First-principles data

Task: estimate the r2SCAN result for neutral V_Ag in NASICON-type AgO₁₂P₃Sn₂ (silver-rich environment).
Answer: E_f 1.09 eV

Q: What does HSE06 give for neutral Vac_Al (site 1 of 2) in Al₃SnV₁₂ (space group Pmmm) (32-atom cell, chemical potentials of the pure elements) (remark: doubtful: it includes the strain energy of another functional's geometry)?
A: The E_f is 3.67 eV.

Task: estimate the HSE06 result for neutral Nᵢ in IrSc₃Te₂Y₃ (space group P31m) (27-atom cell, chemical potentials of the pure elements) (remark: doubtful: it includes the strain energy of another functional's geometry).
Answer: E_f -2.66 eV

Q: What does r2SCAN give for neutral V_Cd in ordered Cd₀.₂₅Zn₀.₇₅Se (space group P-43m) (cadmium-rich environment)?
A: The E_f is 3.59 eV.

Q: What does PBEsol give for neutral V_Co (site 2 of 2) in Co₄Ni₃Pt (space group Pmma) (32-atom cell, chemical potentials of the pure elements)?
A: The E_f is 1.47 eV.

Task: estimate the r2SCAN result for neutral V_Ti (site 2 of 3) in PdPt₄Ti₅ (space group P4/mmm) (40-atom cell, chemical potentials of the pure elements).
Answer: E_f 2.26 eV

Q: What does LDA give for neutral B_Al in AlBGaN₃ (space group Cc) (36-atom cell, chemical potentials of the pure elements) (remark: doubtful: it includes the strain energy of another functional's geometry)?
A: The E_f is 1.63 eV.

Task: estimate the r2SCAN result for neutral V_Ag in AgBaO₉P₃ (space group P2₁2₁2₁) (silver-rich environment).
Answer: E_f 1.07 eV

Q: What does optB88-vdW give for a neutral Sb-on-As antisite (site 3 of 5) in Ga2Al6As5Sb3 (space group Cm) (48-atom cell, from the pure elements) (remark: doubtful: it includes the strain energy of another functional's geometry)?
A: The E_f is 0.90 eV.

Task: estimate the PET-OMat-S (machine-learned potential) result for neutral Al_Hf in Al₃Hf₂Pd (space group P6₃/mmc) (36-atom cell, chemical potentials of the pure elements).
Answer: E_f 0.87 eV

Q: What does r²SCAN+rVV10 give for neutral V_Cs in BaCs₂Sn₂Te₄ (space group C2/m) (27-atom cell, chemical potentials of the pure elements)?
A: The E_f is 2.93 eV.

Q: What does r2SCAN give for neutral V_N in ordered Hf₁₄.₅Ti₀.₅O₁₆N₉ (space group Cm) (nitrogen-rich environment)?
A: The E_f is 4.86 eV.

Q: What does HSE06 give for neutral Ge_Sc (next to 3 As and 3 Te) in As₂GeSc₆Te₃ (space group P-1) (36-atom cell, chemical potentials of the pure elements) (remark: doubtful: it includes the strain energy of another functional's geometry)?
A: The E_f is 3.10 eV.

Task: estimate the r2SCAN result for a neutral Ag vacancy (next to 4 Ag and 8 Au) in Au7Ag5 (space group C2/m) (36-atom cell, Au-rich).
Answer: E_f 0.59 eV

Q: What does PBEsol give for neutral V_Pb (next to 1 S, 2 Se and 3 Te) in ordered PbS₀.₂₅Se₀.₂₅Te₀.₅ (space group P2/m) (32-atom cell, chemical potentials of the pure elements)?
A: The E_f is 2.24 eV.

Q: What does r²SCAN+rVV10 give for neutral V_In in AgInMg₂Se₄ (space group I-42m) (indium-rich environment)?
A: The E_f is 4.58 eV.

Task: estimate the r2SCAN result for a neutral Pt vacancy in Pt6Si5 (space group P21/m) (site 2e at 0.01 0.25 0.28, Pt-rich).
Answer: E_f 1.44 eV

Task: estimate the PBEsol result for neutral V_Ti (site 1 of 2) in Si₄Ta₃Ti₃ (space group C2) (30-atom cell, chemical potentials of the pure elements) (remark: doubtful: it relaxed to a cell whose proportions differ from the given one's by over 8%).
Answer: E_f 3.90 eV

Q: What does r2SCAN give for a neutral Bi-on-Ga antisite (12-fold site) in Sr5Ga5Bi (space group P-6m2) (33-atom cell, from the pure elements)?
A: The E_f is 0.90 eV.

Task: estimate the r2SCAN result for neutral V_O in BaO₆Ta₄ (space group P4/mmm) (oxygen-rich environment).
Answer: E_f 5.94 eV

Q: What does PBEsol give for neutral V_Cu in AgCu₂Ni (space group P4/mmm) (32-atom cell, chemical potentials of the pure elements)?
A: The E_f is 1.30 eV.

Task: estimate the PBEsol result for neutral Ge_Si (next to 3 Ge and 1 Si) in ordered Si₀.₅Ge₀.₅ (space group P2₁/m) (Ge-rich limit, 48-atom supercell).
Answer: E_f 0.01 eV

Q: What does PBEsol give for neutral V_Ca in CaLaZn (space group I4mm) (27-atom cell, chemical potentials of the pure elements)?
A: The E_f is 1.86 eV.

Task: estimate the optPBE-vdW result for neutral V_Cu in CuNb₂Sn (space group P4/mmm) (32-atom cell, chemical potentials of the pure elements) (remark: doubtful: it includes the strain energy of another functional's geometry).
Answer: E_f 1.45 eV

Q: What does HSE06 give for neutral Pt_Ge (site 1 of 3) in Ge₄PtSr₂Zn₃ (space group P-4m2) (30-atom cell, chemical potentials of the pure elements) (remark: doubtful: it includes the strain energy of another functional's geometry)?
A: The E_f is -0.99 eV.

Q: What does MS-B86bl give for neutral Cᵢ in Ag₂AlCu (space group P2/m) (32-atom cell, chemical potentials of the pure elements) (remark: doubtful: it includes the strain energy of another functional's geometry)?
A: The E_f is 2.61 eV.

Q: What does r2SCAN give for neutral V_N in N₂O₃Ti₃ (space group Cmcm) (nitrogen-rich environment)?
A: The E_f is 2.40 eV.

Task: estimate the PET-OMat-S+D3(BJ) (machine-learned potential) result for neutral Hᵢ in ordered In₀.₅Ga₀.₅N (space group Pc) (32-atom cell, chemical potentials of the pure elements).
Answer: E_f 0.83 eV

Q: What does HSE06 give for neutral V_Zn (site 3 of 4) in Mg₃SnZn₈ (space group P3m1) (36-atom cell, chemical potentials of the pure elements) (remark: doubtful: it includes the strain energy of another functional's geometry)?
A: The E_f is 0.48 eV.

Q: What does r2SCAN give for neutral V_Cd (next to 1 S and 3 Se) in ordered Cd₀.₅Hg₀.₅S₀.₂₅Se₀.₇₅ (space group Pm) (32-atom cell, chemical potentials of the pure elements)?
A: The E_f is 3.50 eV.

Task: estimate the PET-OMAD-S (machine-learned potential) result for neutral V_Mg in AgMgPd₂ (space group P4/mmm) (32-atom cell, chemical potentials of the pure elements).
Answer: E_f 3.19 eV

Task: estimate the mBEEF result for neutral Cᵢ in LaMgSn (space group P6₃/mmc) (36-atom cell, chemical potentials of the pure elements) (remark: doubtful: it includes the strain energy of another functional's geometry).
Answer: E_f 1.43 eV